First-principles data

Q: What does r2SCAN give for Sm9Ga4 in I4/m?
A: The absorption of a small sphere in water (400 to 700 nm) is 15 μm²/μm³ and the absorption of a small sphere in water (700 to 1350 nm) is 4.7 μm²/μm³.

Q: What does r2SCAN give for Ga7ZnCa2 in #115?
A: The absorption of a small sphere in water (400 to 700 nm) is 9.3 μm²/μm³ and the absorption of a small sphere in water (700 to 1350 nm) is 5.3 μm²/μm³.